Simulation summary

Sr2Sc2(B2O5)(BO3)2 [P-1, No. 2] was studied in r²SCAN, where its highest phonon frequency equals 1489 cm-1, its highest longitudinal phonon frequency at gamma equals 1489 cm-1, its mean phonon frequency equals 510 cm-1, its Debye temperature of the mean phonon frequency equals 979 K, its widest phonon gap equals 182 cm-1 and its zero point energy equals 94.9 meV/atom.
RbEuSiS4 [P212121, No. 19] was studied in r2SCAN+rVV10 (remark: may be too low, without LO-TO splitting), where its highest phonon frequency equals 546 cm-1.
Within r²SCAN, La5Nb2O12 [C2/m, No. 12] is found to have a highest phonon frequency of 719 cm-1, a mean phonon frequency of 298 cm-1, a Debye temperature of the mean phonon frequency of 571 K, a widest phonon gap of 0 cm-1, a zero point energy of 55.4 meV/atom and an isochoric specific heat at 298 K of 0.364 J/(g K).
Within r²SCAN, Ba2ZnB6O12 [P-1, No. 2] is found to have a highest phonon frequency of 1540 cm-1, a mean phonon frequency of 576 cm-1, a Debye temperature of the mean phonon frequency of 1105 K, a widest phonon gap of 170 cm-1, a zero point energy of 107.2 meV/atom and an isochoric specific heat at 298 K of 0.524 J/(g K).
Within r2SCAN+rVV10, ZnBeTe2 [I-42d, No. 122] is found to have a highest phonon frequency of 473 cm-1, a mean phonon frequency of 203 cm-1, a Debye temperature of the mean phonon frequency of 389 K, a widest phonon gap of 208 cm-1, a zero point energy of 37.7 meV/atom and an isochoric specific heat at 298 K of 0.272 J/(g K).
Within r²SCAN, BiMgVO5 [P21/c] is found to have a highest phonon frequency of 926 cm-1, a highest longitudinal phonon frequency at gamma of 926 cm-1, a mean phonon frequency of 369 cm-1, a Debye temperature of the mean phonon frequency of 707 K, a widest phonon gap of 165 cm-1 and a zero point energy of 68.6 meV/atom.
Tl2HgGeTe4 [I-42m, No. 121] was studied in r2SCAN+rVV10 (remark: may be too low, without LO-TO splitting), where its highest phonon frequency equals 220 cm-1.
Within r²SCAN, AgBiOSe [P4/nmm, No. 129] is found to have a highest phonon frequency of 484 cm-1, a highest longitudinal phonon frequency at gamma of 484 cm-1, a mean phonon frequency of 156 cm-1, a Debye temperature of the mean phonon frequency of 299 K, a widest phonon gap of 52 cm-1 and a zero point energy of 29.0 meV/atom.
Within r2SCAN+U, YFeW2O8 [P-1, No. 2] is found to have a highest phonon frequency of 903 cm-1, a highest longitudinal phonon frequency at gamma of 903 cm-1, a mean phonon frequency of 365 cm-1, a Debye temperature of the mean phonon frequency of 700 K, a widest phonon gap of 0 cm-1 and a zero point energy of 67.9 meV/atom.
PrPdZn [P-62m, No. 189] was studied in r²SCAN, where its highest phonon frequency equals 162 cm-1, its mean phonon frequency equals 102 cm-1, its Debye temperature of the mean phonon frequency equals 196 K, its widest phonon gap equals 12 cm-1, its zero point energy equals 19.0 meV/atom and its isochoric specific heat at 298 K equals 0.234 J/(g K).
Within r2SCAN+rVV10, C2H3KN8O2 [P-1, No. 2] is found to have a highest phonon frequency of 3601 cm-1, a highest longitudinal phonon frequency at gamma of 3601 cm-1, a mean phonon frequency of 878 cm-1, a Debye temperature of the mean phonon frequency of 1684 K, a widest phonon gap of 1196 cm-1 and a zero point energy of 163.3 meV/atom.
Within r2SCAN+U, Ag2CuMnO4 [P2/m] is found to have a highest phonon frequency of 718 cm-1, a mean phonon frequency of 323 cm-1, a Debye temperature of the mean phonon frequency of 619 K, a widest phonon gap of 0 cm-1, a zero point energy of 60.0 meV/atom and an isochoric specific heat at 298 K of 0.397 J/(g K).